Simulation summary

With r2SCAN with HSE06's shift, we obtain for 30.7In2O3·39.2ZnO·18.3WO3·11.8SnO2 glass (remark: a learned potential made the glass) a theoretical Tauc gap of 3.072 eV and a refractive index at 633 nm of 2.065.
Calculations on amorphous Hf52Al33Si15 oxide with r2SCAN with HSE06's shift (remark: a learned potential made the glass) yield a theoretical Tauc gap of 5.747 eV and a refractive index at 633 nm of 1.896.
With r2SCAN with HSE06's shift, we obtain for amorphous Hf56Al24Y20 oxynitride with 17% N (remark: a learned potential made the glass) a theoretical Tauc gap of 4.192 eV and a refractive index at 633 nm of 2.099.
Calculations on Al0.79Si0.21O1.248N0.238 glass with r2SCAN with HSE06's shift (remark: a learned potential made the glass) yield a theoretical Tauc gap of 5.262 eV and a refractive index at 633 nm of 1.727.
Calculations on Ge30Sb21Se49 glass with r2SCAN with HSE06's shift (remark: a learned potential made the glass; this method failed a lab check: Tauc gap, between like materials) yield a theoretical Tauc gap of 0.828 eV.
Calculations on 57SiO2·21.2Al2O3·21.8ZrO2 glass with r2SCAN with HSE06's shift (remark: a learned potential made the glass) yield a theoretical Tauc gap of 5.748 eV and a refractive index at 633 nm of 1.666.
With r2SCAN with HSE06's shift, we obtain for amorphous Zr57Nb43 oxide (remark: a learned potential made the glass) a theoretical Tauc gap of 4.353 eV and a refractive index at 633 nm of 2.209.
Calculations on amorphous Hf77Al23 oxynitride with 8% N with r2SCAN with HSE06's shift (remark: a learned potential made the glass) yield a theoretical Tauc gap of 4.604 eV and a refractive index at 633 nm of 2.084.
With r2SCAN with HSE06's shift, we obtain for 44.4SiO2·44.4SrO·11.1B2O3 glass (remark: a learned potential made the glass) a theoretical Tauc gap of 6.150 eV and a refractive index at 633 nm of 1.612.
Calculations on amorphous Si53B30Al17 oxide with r2SCAN with HSE06's shift (remark: a learned potential made the glass) yield a theoretical Tauc gap of 7.323 eV and a refractive index at 633 nm of 1.477.
With r2SCAN with HSE06's shift, we obtain for 60.2Ta2O5·25Al2O3·14.8ZrO2 glass (remark: a learned potential made the glass) a theoretical Tauc gap of 4.82 eV and a refractive index at 633 nm of 1.973.
With r2SCAN with HSE06's shift, we obtain for 51.2Ta2O5·45GeO2·3.9Nb2O5 glass (remark: a learned potential made the glass) a theoretical Tauc gap of 4.846 eV and a refractive index at 633 nm of 1.965.
With r2SCAN with HSE06's shift, we obtain for amorphous Nb82Ti11La7 oxide (remark: a learned potential made the glass) a theoretical Tauc gap of 4.155 eV.
With r2SCAN with HSE06's shift, we obtain for amorphous B37Si37Al26 oxide (remark: a learned potential made the glass) a theoretical Tauc gap of 7.221 eV and a refractive index at 633 nm of 1.482.
With r2SCAN with HSE06's shift, we obtain for 37.9B2O3·40MgO·22.1CaO glass (remark: a learned potential made the glass) a theoretical Tauc gap of 6.700 eV and a refractive index at 633 nm of 1.613.
With r2SCAN with HSE06's shift, we obtain for 80.2Al2O3·8.5Sc2O3·11.3ZrO2 glass (remark: a learned potential made the glass) a theoretical Tauc gap of 5.862 eV and a refractive index at 633 nm of 1.755.
With r2SCAN with HSE06's shift, we obtain for 83HfO2·17ZrO2 glass (remark: a learned potential made the glass) a theoretical Tauc gap of 5.303 eV and a refractive index at 633 nm of 2.105.
With r2SCAN with HSE06's shift, we obtain for 58.3B2O3·15.7Al2O3·26.1SiO2 glass (remark: a learned potential made the glass) a theoretical Tauc gap of 7.495 eV and a refractive index at 633 nm of 1.504.
Calculations on Si0.64Mg0.36O0.925N0.477 glass with r2SCAN with HSE06's shift (remark: a learned potential made the glass) yield a theoretical Tauc gap of 5.351 eV and a refractive index at 633 nm of 1.726.
With r2SCAN with HSE06's shift, we obtain for Ge47Te36Se17 glass (remark: a learned potential made the glass; this method failed a lab check: Tauc gap, between like materials) a theoretical Tauc gap of 0.467 eV.
Calculations on 48.7Al2O3·19.3B2O3·31.9SiO2 glass with r2SCAN with HSE06's shift (remark: a learned potential made the glass) yield a theoretical Tauc gap of 6.417 eV and a refractive index at 633 nm of 1.580.
With r2SCAN with HSE06's shift, we obtain for 49.7TiO2·37.3SiO2·13Ta2O5 glass (remark: a learned potential made the glass) a theoretical Tauc gap of 4.539 eV and a refractive index at 633 nm of 1.953.
Calculations on 47.5B2O3·16.4Al2O3·19.7TiO2·16.4SiO2 glass with r2SCAN with HSE06's shift (remark: a learned potential made the glass) yield a theoretical Tauc gap of 4.470 eV and a refractive index at 633 nm of 1.597.
Calculations on 80.6SnO2·7.5In2O3·11.8WO3 glass with r2SCAN with HSE06's shift (remark: a learned potential made the glass) yield a theoretical Tauc gap of 2.889 eV and a refractive index at 633 nm of 2.082.